First-principles data

Sc3Ru2Cu (Cmmm) by r2SCAN meta-GGA -> unscreened Drude plasma frequency ħω_p 4.37 eV, smallest principal value of unscreened ħω_p 4.03 eV, lowest-energy plasmon 12.04 eV, solar absorptance αs (opaque) 42 %, luminous transmittance of a 10 nm thick film 31 %, width of the energy range where the principal components of Re ε differ in sign 0.00 eV
TaNbW₂B₄ (tantalum niobium tungsten boride) (Pmm2) by r2SCAN meta-GGA -> unscreened Drude plasma frequency ħω_p 6.17 eV, smallest principal value of unscreened ħω_p 5.38 eV, −ε1/ε2 at 633 nm 0.13, solar absorptance αs (opaque) 39 %, luminous transmittance of a 10 nm thick film 26 %, width of the energy range where the principal components of Re ε differ in sign 0.00 eV
Yb-Cd compound YbCd₂ (P6₃/mmc) by r2SCAN meta-GGA -> unscreened Drude plasma frequency ħω_p 3.70 eV, smallest principal value of unscreened ħω_p 3.53 eV, lowest-energy plasmon 11.01 eV, −ε1/ε2 at 633 nm 0.99, solar absorptance αs (opaque) 28 %, luminous transmittance of a 10 nm thick film 29 %
YNiPd2Ga4 (R-3m) by r2SCAN meta-GGA -> unscreened Drude plasma frequency ħω_p 5.24 eV, smallest principal value of unscreened ħω_p 3.35 eV, lowest-energy plasmon 14.53 eV, −ε1/ε2 at 633 nm 0.17, solar absorptance αs (opaque) 39 %, luminous transmittance of a 10 nm thick film 32 %
Sc-Mg-Pd compound Sc₃MgPd₄ (I4/mmm) by r2SCAN meta-GGA -> unscreened Drude plasma frequency ħω_p 5.73 eV, lowest-energy plasmon 10.29 eV, −ε1/ε2 at 633 nm 1.1, solar absorptance αs (opaque) 33 %, luminous transmittance of a 10 nm thick film 54 %, width of the energy range where the principal components of Re ε differ in sign 0.00 eV
LaAg₂SnSi (lanthanum silver tin silicide) (I4mm) by r2SCAN meta-GGA -> unscreened Drude plasma frequency ħω_p 4.08 eV, smallest principal value of unscreened ħω_p 3.75 eV, lowest-energy plasmon 12.28 eV, interband absorption onset energy 0.39 eV, solar absorptance αs (opaque) 46 %, luminous transmittance of a 10 nm thick film 26 %
La2YMg6 (P6/mmm) by r2SCAN meta-GGA -> unscreened Drude plasma frequency ħω_p 3.47 eV, smallest principal value of unscreened ħω_p 2.76 eV, lowest-energy plasmon 11.36 eV, −ε1/ε2 at 633 nm 0.65, solar absorptance αs (opaque) 33 %, luminous transmittance of a 10 nm thick film 27 %
GeIrS3 (P21/m) by r2SCAN+rVV10 -> unscreened Drude plasma frequency ħω_p 1.85 eV, smallest principal value of unscreened ħω_p 1.50 eV, lowest-energy plasmon 21.35 eV, interband absorption onset energy 0.70 eV, solar absorptance αs (opaque) 62 %, luminous transmittance of a 10 nm thick film 34 %
La-Y-Au compound LaY₂Au₆ (Immm) by r2SCAN meta-GGA -> unscreened Drude plasma frequency ħω_p 3.89 eV, smallest principal value of unscreened ħω_p 3.33 eV, lowest-energy plasmon 10.35 eV, −ε1/ε2 at 633 nm 0.39, solar absorptance αs (opaque) 42 %, luminous transmittance of a 10 nm thick film 39 %
V-Ni-Pd compound VNi₂Pd (I4/mmm) by r2SCAN meta-GGA -> unscreened Drude plasma frequency ħω_p 3.91 eV, smallest principal value of unscreened ħω_p 3.39 eV, lowest-energy plasmon 10.90 eV, −ε1/ε2 at 633 nm 0.01, solar absorptance αs (opaque) 33 %, luminous transmittance of a 10 nm thick film 8 %
Sr₂Pt₄SnSb₃ (strontium platinum tin antimonide) (P4̄m2) by r2SCAN meta-GGA -> unscreened Drude plasma frequency ħω_p 4.51 eV, smallest principal value of unscreened ħω_p 3.25 eV, lowest-energy plasmon 13.33 eV, −ε1/ε2 at 633 nm 0.29, solar absorptance αs (opaque) 42 %, luminous transmittance of a 10 nm thick film 37 %
Ti₂Pd₂Cu₂InGa (P4̄m2) by r2SCAN meta-GGA -> unscreened Drude plasma frequency ħω_p 3.14 eV, smallest principal value of unscreened ħω_p 2.91 eV, lowest-energy plasmon 13.82 eV, solar absorptance αs (opaque) 49 %, luminous transmittance of a 10 nm thick film 34 %, width of the energy range where the principal components of Re ε differ in sign 0.00 eV
NdRh₄B₄ (neodymium rhodium boride) (P4₂/nmc) by r2SCAN meta-GGA -> unscreened Drude plasma frequency ħω_p 3.59 eV, smallest principal value of unscreened ħω_p 2.70 eV, solar absorptance αs (opaque) 43 %, luminous transmittance of a 10 nm thick film 24 %, ⟨ε2^inter⟩ (800–2500 nm) 34
BaSrPd3P3 (Immm) by r2SCAN meta-GGA -> unscreened Drude plasma frequency ħω_p 3.10 eV, smallest principal value of unscreened ħω_p 1.85 eV, lowest-energy plasmon 13.03 eV, solar absorptance αs (opaque) 57 %, luminous transmittance of a 10 nm thick film 44 %, width of the energy range where the principal components of Re ε differ in sign 0.00 eV
Ti2MnAu (P4/mmm) by r2SCAN meta-GGA -> unscreened Drude plasma frequency ħω_p 4.07 eV, smallest principal value of unscreened ħω_p 2.32 eV, lowest-energy plasmon 12.80 eV, −ε1/ε2 at 633 nm 0.18, solar absorptance αs (opaque) 41 %, luminous transmittance of a 10 nm thick film 30 %
ErPtAs (P63/mmc) by r2SCAN meta-GGA -> unscreened Drude plasma frequency ħω_p 3.19 eV, smallest principal value of unscreened ħω_p 2.73 eV, lowest-energy plasmon 14.98 eV, solar absorptance αs (opaque) 51 %, luminous transmittance of a 10 nm thick film 34 %, width of the energy range where the principal components of Re ε differ in sign 0.02 eV
Zr-Ir-Al compound ZrIr₃Al₂ (P4/mmm) by r2SCAN meta-GGA -> unscreened Drude plasma frequency ħω_p 5.94 eV, smallest principal value of unscreened ħω_p 5.88 eV, lowest-energy plasmon 22.79 eV, solar absorptance αs (opaque) 46 %, luminous transmittance of a 10 nm thick film 24 %, width of the energy range where the principal components of Re ε differ in sign 0.00 eV
gersdorffite (nickel sulfarsenide) (P2₁3) by r2SCAN meta-GGA -> unscreened Drude plasma frequency ħω_p 2.98 eV, lowest-energy plasmon 6.69 eV, solar absorptance αs (opaque) 50 %, luminous transmittance of a 10 nm thick film 30 %, ⟨ε2^inter⟩ (800–2500 nm) 23
TiSnS2 (P63/mmc) by r2SCAN meta-GGA -> unscreened Drude plasma frequency ħω_p 4.30 eV, smallest principal value of unscreened ħω_p 2.14 eV, lowest-energy plasmon 7.64 eV, solar absorptance αs (opaque) 48 %, width of the energy range where the principal components of Re ε differ in sign 0.06 eV
Ti₅In₂Sb (titanium indium antimonide) (I4/mmm) by r2SCAN meta-GGA -> unscreened Drude plasma frequency ħω_p 2.53 eV, smallest principal value of unscreened ħω_p 1.75 eV, lowest-energy plasmon 15.38 eV, −ε1/ε2 at 633 nm 0.09, solar absorptance αs (opaque) 43 %, luminous transmittance of a 10 nm thick film 25 %
Zr-Ni-Ag compound Zr₄NiAg (P4/mcc) by r2SCAN meta-GGA -> unscreened Drude plasma frequency ħω_p 2.55 eV, smallest principal value of unscreened ħω_p 2.29 eV, lowest-energy plasmon 15.62 eV, −ε1/ε2 at 633 nm 0.56, solar absorptance αs (opaque) 35 %, luminous transmittance of a 10 nm thick film 27 %
V4AuGeN2 (P-6m2) by r2SCAN meta-GGA -> unscreened Drude plasma frequency ħω_p 2.82 eV, smallest principal value of unscreened ħω_p 1.86 eV, lowest-energy plasmon 15.18 eV, −ε1/ε2 at 633 nm 0.15, solar absorptance αs (opaque) 39 %, luminous transmittance of a 10 nm thick film 22 %
Sr-Zn-In compound SrZnIn₆ (P4/mmm) by r2SCAN meta-GGA -> unscreened Drude plasma frequency ħω_p 5.12 eV, smallest principal value of unscreened ħω_p 3.32 eV, lowest-energy plasmon 10.97 eV, −ε1/ε2 at 633 nm 0.34, solar absorptance αs (opaque) 30 %, luminous transmittance of a 10 nm thick film 17 %
Ca2PdPt3Si4 (P-4m2) by r2SCAN meta-GGA -> unscreened Drude plasma frequency ħω_p 4.74 eV, smallest principal value of unscreened ħω_p 2.40 eV, lowest-energy plasmon 17.60 eV, −ε1/ε2 at 633 nm 0.82, solar absorptance αs (opaque) 34 %, luminous transmittance of a 10 nm thick film 37 %